First-principles data

Calculations on SiO2 [Ama2, No. 40] with r²SCAN with spin–orbit coupling yield an E_g (r2SCAN+SOC) of 6.41 eV. When SiO2 (phase not stated) is measured, the band gap is 9.0 eV (indirect).

With PBEsol, we obtain for InCu2Ga3O6 [C2/m, No. 12] a formation enthalpy of -1.3 eV atom⁻¹.